Pd2S3Cl in C2/m by r²SCAN+rVV10 → magnetic moment per formula unit 0.00 μB